Computed values

With DFT (r2SCAN), we obtain for Ta3B in P-3m1 a volume of the conventional unit cell of 124.6 Å³, a number of atoms in the cell of 8 and a volume per atom of 15.57 Å³.
With DFT (r2SCAN), we obtain for YIr2Si2 in I4/mmm a volume of the conventional unit cell of 163.9 Å³ and a number of atoms in the cell of 10.
With DFT-PBEsol, we obtain for TiSi3O8 in Cmmm a volume of the conventional unit cell of 203.4 Å³ and a number of formula units Z of 2.
With DFT-PBEsol, we obtain for MgZnSe2 in R-3m a volume of the conventional unit cell (hexagonal axes, 12 atoms) of 231.8 Å³.
Calculations on cubic antiperovskite Ca3AuN with hybrid DFT (HSE06) yield a volume of the conventional unit cell of 112.8 Å³ and a number of formula units Z of 1.
With DFT-PBEsol, we obtain for CsErZnSe3 in Cmcm a volume of the conventional unit cell (Z = 4) of 690.0 Å³.
Calculations on Be4CoAl in F-43m with DFT (r2SCAN) yield a volume of the conventional unit cell of 209.2 Å³ and a number of atoms in the cell of 24.
With DFT (r2SCAN), we obtain for AgCdVO4 in Pnma a volume of the conventional unit cell of 374.6 Å³, a number of atoms in the cell of 28 and a volume per atom of 13.38 Å³.